Simulation summary

LDA gives the Zr-V-Al compound Zr2VAl3 in R-3m (AFM stacking of FM (10-10) layers) (remark: doubtful: it includes the strain energy of another functional's geometry) an energy relative to the solution obtained from ferromagnetic initial spins of -3.61 meV per V atom.